Computed values

Calculations on Li3Hg2In3Se3S5 (space group P1, triclinic) with DFT (PBEsol) yield a unit-cell volume (16 atoms) of 389.0 Å³ and a volume per atom of 24.31 Å³.
With HSE12, we obtain for Ca2CdNSb (space group P4/mmm, tetragonal) a unit-cell volume of 107.3 Å³ and a number of atoms in the cell of 5.
With DFT (PBEsol), we obtain for RbAlSiS4 (space group I222, orthorhombic) a unit-cell volume of 380.9 Å³ and a number of formula units Z of 2.
With r2SCAN meta-GGA, we obtain for intermetallic Ba2CdBi2 (space group Cmc21, orthorhombic) a unit-cell volume (Z = 4) of 806.8 Å³.
Calculations on cubic SrF2 with DFT-LDA yield a unit-cell volume (12 atoms) of 181.3 Å³.
With PET-OMat-S (machine-learned potential), we obtain for intermetallic ZrW2Mo (space group P2/m, monoclinic) a unit-cell volume (Z = 1) of 68.73 Å³ and a volume per atom of 17.18 Å³.
Calculations on intermetallic LuRe6Sn6 (space group P6/mmm, hexagonal) with DFT (PBEsol) yield a unit-cell volume (Z = 1) of 239.8 Å³ and a volume per atom of 18.45 Å³.
Calculations on Mg2Sb (space group Fm-3m) with PET-MAD-S 1.6 (machine-learned potential) yield a unit-cell volume (Z = 4) of 321.1 Å³ and a volume per atom of 26.76 Å³.
Calculations on Ag2ZnSnTeS3 (space group Cm, monoclinic) with r2SCAN+rVV10 yield a unit-cell volume of 390.6 Å³, a number of atoms in the cell of 16 and a volume per atom of 24.41 Å³.
Calculations on Li4EuNbN4 (lithium europium niobium nitride) (space group P2/m, monoclinic) with r2SCAN meta-GGA yield a unit-cell volume of 105.4 Å³, a number of formula units Z of 1 and a volume per atom of 10.54 Å³.
With r2SCAN meta-GGA, we obtain for Hf3TaTl2B6 (hafnium tantalum thallium boride) (space group P3m1, trigonal) a unit-cell volume of 157.6 Å³ and a number of atoms in the cell of 12.
With OFR2, we obtain for intermetallic PdPt2Bi2 (space group R-3m, rhombohedral) a unit-cell volume (hexagonal axes, Z = 3) of 314.9 Å³.
Calculations on MgSn3S2Se2 (space group R3m, rhombohedral) with HSEsol yield a unit-cell volume (hexagonal axes) of 567.5 Å³ and a number of atoms in the cell of 24.
With optB88-vdW, we obtain for Zn5AgSi (zinc silver silicide) (space group P4/mmm, tetragonal) a unit-cell volume of 115.2 Å³ and a number of formula units Z of 1.
With vdW-DF3-opt2, we obtain for LaY2C4 (lanthanum yttrium carbide) (space group C2/m, monoclinic) a unit-cell volume of 253.0 Å³ and a number of atoms in the cell of 14.
With r2SCAN meta-GGA, we obtain for In3AlN4 (space group Cm) a unit-cell volume of 226.7 Å³, a number of formula units Z of 2 and a volume per atom of 14.17 Å³.